DFT results

Task: estimate the r2SCAN meta-GGA result for monoclinic AlGaSe3 [Cc, No. 9].
Answer: volume of the unit cell (20 atoms) 558.9 Å³

Q: What does r2SCAN+rVV10 give for orthorhombic AgInTe2 [Pmn21, No. 31]?
A: The unit cell volume (8 atoms) is 269.4 Å³ and the volume per atom is 33.68 Å³.

Q: What does HSE06 hybrid DFT give for trigonal Hf2O [P-3m1, No. 164]?
A: The conventional cell volume (Z = 1) is 45.22 Å³.

Q: What does r2SCAN meta-GGA give for rhombohedral KBe2(BO3)F2 [R-3c, No. 167]?
A: The conventional cell volume (hexagonal axes) is 628.6 Å³ and the number of formula units Z is 6.

Q: What does PET-OMat-S (machine-learned potential) give for trigonal ordered HgS0.5Te0.5 [P3m1, No. 156]?
A: The volume of the unit cell is 127.6 Å³ and the number of atoms in the cell is 4.

Q: What does MACE-MPA-0 (machine-learned potential) give for orthorhombic BaSrAg2AsSb [Imm2, No. 44]?
A: The unit cell volume is 687.4 Å³ and the number of atoms in the cell is 24.

Task: estimate the r2SCAN+rVV10+SOC result for tetragonal CdHg2ZnTe4 [P-4m2, No. 115].
Answer: unit cell volume 262.1 Å³ and number of atoms in the cell 8

Task: estimate the r2SCAN0 result for monoclinic BeF2 [P21/c, No. 14].
Answer: unit cell volume (24 atoms) 288.2 Å³

Q: What does GFN1-xTB (tight binding) give for Zr2SSe3 [P3m1] (remark: doubtful: it relaxed to a cell whose proportions differ from the given one's by over 8%)?
A: The unit cell volume (6 atoms) is 142.3 Å³.

Q: What does mBEEF give for orthorhombic Be4MgSe4Te [Imm2, No. 44]?
A: The volume of the unit cell is 395.7 Å³ and the number of atoms in the cell is 20.

Q: What does DFT (PBEsol) give for orthorhombic HfSn2SiO8 [Cmm2, No. 35]?
A: The cell volume V is 265.9 Å³ and the number of formula units Z is 2.

Task: estimate the r2SCAN meta-GGA result for GeSnO4 [Cmmm].
Answer: unit cell volume 128.7 Å³, number of atoms in the cell 12 and volume per atom 10.72 Å³

Task: estimate the r2SCAN+rVV10 result for rhombohedral CsAc3Sb2S2 [R-3m, No. 166].
Answer: cell volume V (hexagonal axes) 885.8 Å³ and number of formula units Z 3

Task: estimate the r2SCAN meta-GGA result for rhombohedral Fe3NiSi [R3m, No. 160].
Answer: unit cell volume (hexagonal axes, Z = 6) 336.0 Å³

Task: estimate the DFT (PBE) result for face-centered cubic Pb.
Answer: volume of the unit cell 127.3 Å³ and number of atoms in the cell 4

Q: What does r2SCAN+U give for spinel ZnMn2O4?
A: The conventional cell volume (Z = 4) is 303.2 Å³.

Q: What does r2SCAN meta-GGA give for orthorhombic YVB4 [Pbam, No. 55]?
A: The conventional cell volume (24 atoms) is 240.0 Å³ and the volume per atom is 10.00 Å³.

Q: What does SevenNet-0 (machine-learned potential) give for monoclinic Sn3GeF8 [C2, No. 5]?
A: The volume of the unit cell is 456.3 Å³ and the number of formula units Z is 2.

Q: What does DFT (PBEsol) give for bcc K?
A: The unit cell volume (2 atoms) is 142.0 Å³ and the volume per atom is 71.00 Å³.

Q: What does r2SCAN+D4 give for trigonal ThHf2Se6 [P-31m, No. 162]?
A: The cell volume is 256.1 Å³ and the number of atoms in the cell is 9.

Task: estimate the DFT (PBE) result for cubic Ce3ZrO8 [Pm-3m, No. 221].
Answer: cell volume 155.6 Å³, number of atoms in the cell 12 and volume per atom 12.97 Å³

Task: estimate the r2SCAN+U+rVV10 result for monoclinic KMnO2 [P21/m, No. 11].
Answer: volume of the unit cell (8 atoms) 105.8 Å³ and volume per atom 13.23 Å³

Task: estimate the r2SCAN+rVV10 result for orthorhombic In4SeS3 [Pmn21, No. 31].
Answer: unit cell volume 482.9 Å³, number of formula units Z 2 and volume per atom 30.18 Å³

Q: What does r2SCAN+D3(BJ) give for trigonal Ti5SSe9 [P3m1, No. 156]?
A: The cell volume V is 323.0 Å³ and the number of formula units Z is 1.

Q: What does DFT-LDA give for rock-salt TiN [Fm-3m]?
A: The conventional cell volume is 72.85 Å³ and the number of formula units Z is 4.

Task: estimate the r2SCAN meta-GGA result for hexagonal Ca3Rh2In3 [P-62m, No. 189].
Answer: unit-cell volume 194.7 Å³ and number of atoms in the cell 8

Task: estimate the r2SCAN meta-GGA result for tetragonal Zr3Sb [I-4, No. 82].
Answer: cell volume 742.7 Å³ and number of formula units Z 8

Task: estimate the DFT (PBEsol) result for Nb.
Answer: conventional cell volume (2 atoms) 35.10 Å³

Q: What does HSE06 hybrid DFT give for α-Al2O3 [R-3c]?
A: The cell volume V (hexagonal axes, 30 atoms) is 254.1 Å³.

Task: estimate the r2SCAN+D3(BJ) result for trigonal WMoSeS3 [P3m1, No. 156].
Answer: cell volume V 111.2 Å³ and number of atoms in the cell 6

Q: What does HSEsol give for monoclinic HfZr3Al4 [Cm, No. 8]?
A: The unit cell volume is 303.6 Å³, the number of formula units Z is 2 and the volume per atom is 18.98 Å³.

Q: What does r2SCAN+U+rVV10 give for monoclinic Cu(CO)(HF)(BF4) [P21/m, No. 11]?
A: The cell volume (20 atoms) is 242.0 Å³.